DFT results

Compound & Symmetry & Functional & Result \\
\hline
Co$_{6}$WV & P$\bar{6}$m2, hexagonal & r2SCAN + spin-orbit coupling & magnetic anisotropy constant -1.65 MJ/m³; magnetic anisotropy energy -0.13 meV per magnetic atom; spin magnetisation 0.38 T \\
IrNi$_{15}$Fe$_{4}$ & P4/mmm, tetragonal & r2SCAN + spin-orbit coupling & magnetic anisotropy constant -2.23 MJ/m³; magnetic anisotropy energy -0.16 meV per magnetic atom; spin magnetisation 1.29 T \\
FeGaB$_{2}$O$_{6}$ & R$\bar{3}$, rhombohedral & r2SCAN + spin-orbit coupling & magnetic anisotropy constant 0.083 MJ/m³; magnetic anisotropy energy 0.046 meV per magnetic atom \\
Rh$_{2}$FeMgC & P4/mmm, tetragonal & r2SCAN + spin-orbit coupling & magnetic anisotropy constant 0.79 MJ/m³; magnetic anisotropy energy 0.31 meV per magnetic atom \\
FePd4Zn & P4/mmm & r2SCAN + spin-orbit coupling & magnetic anisotropy constant -1.48 MJ/m³; magnetic anisotropy energy -0.79 meV per magnetic atom \\
A15 GaV$_{3}$ & - & r2SCAN + spin-orbit coupling & magnetic anisotropy constant -0.18 MJ/m³; magnetic anisotropy energy -0.021 meV per magnetic atom \\
Ti4V3Mn5 & Amm2 & r2SCAN + spin-orbit coupling & magnetic anisotropy constant 0.27 MJ/m³; magnetic anisotropy energy 0.035 meV per magnetic atom; magnetic anisotropy field 2.4 T; magnetic hardness parameter 2.08; bound on the energy product 15 kJ/m³; spin magnetisation 0.28 T \\
MnCdCl$_{4}$ & R$\bar{3}$m, rhombohedral & r2SCAN + spin-orbit coupling & magnetic anisotropy constant -0.15 MJ/m³; magnetic anisotropy energy -0.13 meV per magnetic atom; spin magnetisation 0.41 T \\
monoclinic VTe$_{2}$ & - & r2SCAN + spin-orbit coupling & magnetic anisotropy constant 1.12 MJ/m³; magnetic anisotropy energy 0.54 meV per magnetic atom; magnetic anisotropy field 13 T; magnetic hardness parameter 5.27; bound on the energy product 10 kJ/m³; spin magnetisation 0.22 T \\
Ni$_{9}$MnTa$_{2}$ & P4/mmm, tetragonal & r2SCAN + spin-orbit coupling & magnetic anisotropy constant -0.35 MJ/m³ \\
CrMgSe$_{2}$ & P4/mmm, tetragonal & r2SCAN + spin-orbit coupling & magnetic anisotropy constant 0.16 MJ/m³; magnetic anisotropy energy 0.079 meV per magnetic atom \\
Ni9RhPt2 & P4/mmm & r2SCAN + spin-orbit coupling & magnetic anisotropy constant 0.74 MJ/m³; magnetic anisotropy energy 0.065 meV per magnetic atom; magnetic anisotropy field 2.4 T; magnetic hardness parameter 1.25; bound on the energy product 117 kJ/m³; spin magnetisation 0.77 T \\
ZrFe2P2 & P-3m1 & r2SCAN + spin-orbit coupling & magnetic anisotropy constant 0.36 MJ/m³; magnetic anisotropy energy 0.083 meV per magnetic atom \\
SrMn(SeO₄)₂ & R3̄ & r2SCAN + spin-orbit coupling & magnetic anisotropy constant -0.093 MJ/m³; magnetic anisotropy energy -0.092 meV per magnetic atom; spin magnetisation 0.37 T \\
CoNi$_{2}$Si & P4/mmm, tetragonal & r2SCAN + spin-orbit coupling & magnetic anisotropy constant 0.74 MJ/m³; magnetic anisotropy energy 0.19 meV per magnetic atom \\
Cr$_{3}$Mn$_{3}$Te$_{8}$ & R$\bar{3}$m, rhombohedral & r2SCAN + spin-orbit coupling & magnetic anisotropy constant 1.63 MJ/m³; magnetic anisotropy energy 0.65 meV per magnetic atom; magnetic anisotropy field 5.8 T; magnetic hardness parameter 2.03; bound on the energy product 99 kJ/m³; spin magnetisation 0.70 T \\
Co2Pd2Pt5 & P-1 & r2SCAN + spin-orbit coupling & magnetic anisotropy constant 6.27 MJ/m³; magnetic anisotropy field 26 T; magnetic hardness parameter 4.58; bound on the energy product 75 kJ/m³; spin magnetisation 0.61 T \\
Mn2Pd9Ag & P4/mmm & r2SCAN + spin-orbit coupling & magnetic anisotropy constant -0.38 MJ/m³; magnetic anisotropy energy -0.22 meV per magnetic atom \\
Fe$_{3}$CaO$_{5}$ & Cmcm, orthorhombic & r2SCAN + spin-orbit coupling & magnetic anisotropy constant 0.24 MJ/m³; magnetic anisotropy energy 0.048 meV per magnetic atom \\
Mn3ZnC2 & P63/mmc & r2SCAN + spin-orbit coupling & magnetic anisotropy constant 0.49 MJ/m³; magnetic anisotropy energy 0.064 meV per magnetic atom; magnetic anisotropy field 0.93 T; magnetic hardness parameter 0.59; bound on the energy product 353 kJ/m³; spin magnetisation 1.33 T \\
Cr(C$_{3}$H$_{6}$O)$_{2}$(SCN)$_{2}$ & P$\bar{1}$, triclinic & r2SCAN + spin-orbit coupling & magnetic anisotropy constant 0.19 MJ/m³; magnetic anisotropy energy 0.36 meV per magnetic atom \\
Al$_{3}$NiCo$_{2}$ & P4/mmm, tetragonal & r2SCAN + spin-orbit coupling & magnetic anisotropy constant 0.041 MJ/m³; magnetic anisotropy energy 0.0089 meV per magnetic atom \\
Ni3Pd12Cu & P4/mmm & r2SCAN + spin-orbit coupling & magnetic anisotropy constant -0.044 MJ/m³; magnetic anisotropy energy -0.021 meV per magnetic atom; spin magnetisation 0.35 T \\
Mn3Si4 & I4/mmm & r2SCAN + spin-orbit coupling & magnetic anisotropy constant 0.12 MJ/m³; spin magnetisation 0.13 T \\